Q: What does PBE0 give for Sn on In's site next to Zn on Ga's site in InGaZnO4 (P2/m) (an ordered alloy)?
A: The binding energy of the complex (energy cost of separating the pair) for (Sn_In-Zn_Ga)^{•} from Sn_In^{•} + Zn_Ga^{×} is 0.07 eV and the binding energy of the complex (energy cost of separating the pair) for (Sn_In-Zn_Ga)^{×} from Sn_In^{•} + Zn_Ga′ is 0.33 eV.

Q: What does HSE06 give for La2Zr2O7 (C2/m)?
A: The min. O–1NN distance is 1.975 Å and the longest O–neighbour distance in the first coordination sphere is 2.039 Å.

Q: What does r²SCAN+rVV10 give for the vanadium sulfide VS3 (P21/m)?
A: The root mean square displacement (RMSD) of V along the crystallographic a axis at 298 K is 0.082 Å, the V rms displacement from equilibrium along b, ⟨u_b²⟩^(1/2), at 298 K is 0.078 Å, the u_rms,∥c(V, 298 K) is 0.075 Å, the root mean square displacement (RMSD) of S along the crystallographic a axis at 298 K is 0.088 Å, the S rms displacement from equilibrium along b, ⟨u_b²⟩^(1/2), at 298 K is 0.094 Å and the u_rms,∥c(S, 298 K) is 0.105 Å.

Task: estimate the HSE06 result for AgZn(SO4)2 (C2/m).
Answer: computed direct band gap 1.70 eV